{"formula": "hexagonal W₂MoSe₂S₄", "sg": "P-6m2, #187", "case": "vacancy on the tungsten sublattice, under the most favorable growth conditions for the defect", "xc": "r2SCAN+rVV10 with HSE06 band edges", "remark": "further charges may be stable", "defect formation energy of the 0 charge state for EF at the valence band edge [eV]": 4.66, "defect formation energy of the -1 charge state for EF at the valence band edge [eV]": 5.01, "defect formation energy of the -2 charge state for EF at the valence band edge [eV]": 5.95, "defect formation energy of the -3 charge state for EF at the valence band edge [eV]": 6.80}